Computed values

Sr5Bi3 (space group P63/mcm)
functional: r2SCAN+rVV10
formation energy per atom: -1.10 eV per atom

SrIrGe (space group P-6m2)
functional: DFT-r2SCAN
formation energy per atom: -0.62 eV per atom

Ti3InC2 (space group P63/mmc)
functional: DFT-r2SCAN
formation energy per atom: -0.89 eV per atom

RhNiAl2 (space group Cm)
functional: MACE-MPA-0 (machine-learned potential)
formation energy per atom: -0.75 eV per atom

HfTaMo6 (space group Amm2)
functional: DFT-r2SCAN
formation energy per atom: -0.07 eV per atom

indium orthotantalate (space group Cmmm)
functional: WC
remark: doubtful: it includes the strain energy of another functional's geometry
formation energy per atom: -2.38 eV per atom

TiNbSi3C5 (space group P3m1)
functional: DFT (LDA)
formation energy per atom: 0.00 eV per atom

Sr3RhSn3 (space group C2/m)
functional: DFT-r2SCAN
formation energy per atom: -0.73 eV per atom

K3BN2 (space group R-3c)
functional: DFT-r2SCAN
formation energy per atom: -0.56 eV per atom

LaCoIrGe2 (space group I-4m2)
functional: DFT-r2SCAN
formation energy per atom: -0.69 eV per atom

MnxSc1−xIrSi (x = 0.75) (space group Pnma), random solid solution
functional: DFT-r2SCAN
formation energy per atom: -0.83 eV per atom

HfAuZn2 (space group Fm-3m)
functional: SCAN+rVV10
formation energy per atom: -0.27 eV per atom

Na2Mn2RhO6 (space group C2/m)
functional: r2SCAN+U
formation energy per atom: -1.77 eV per atom

C13H11ClN2O2 (space group P-1)
functional: r2SCAN+rVV10
formation energy per atom: -0.09 eV per atom

Bi2AsS2 (space group C2/m)
functional: DFT-PBEsol
formation energy per atom: -0.24 eV per atom

Co2Rh9Ir (space group P4/mmm)
functional: DFT-r2SCAN
formation energy per atom: 0.01 eV per atom